DFT results

In experiments on Os2Si3 (Pbcn), the band gap is 2.3 eV (direct, approximate). In experiments on Os2Si3 (orthorhombic, Pbcn), the band gap is 2.3 eV. When Os₂Si₃ (P-4c2) is calculated with HSE06, the calculated E_g (direct) is 1.38 eV and the calculated SOC-corrected band gap is 1.20 eV.
We ran r2SCAN+rVV10 on Lu(OH)₂Cl (P2₁/m) and found that its calculated E_g (direct) is 5.32 eV.
When GaCrS₃ (C2/c) is calculated with HSE06, the calculated E_g (direct) is 2.01 eV.
We ran HSE06 on Cs₆RbSiAs₇S₁₅ (P1) and found that its calculated E_g (direct) is 2.80 eV.